[DFT (PBEsol)] MnMoBr5 [C2/c] (remark: doubtful): hole eff. mass (directional harmonic avg.) = 1.785 m_e